Simulation summary

A (0001)-oriented surface of Bi2Si3O9 [P63/m] was studied in the study of adsorption in HSE06+D4 (starting from r2SCAN's structures), where its ΔE_H* (HSE06+D4) equals 0.52 eV.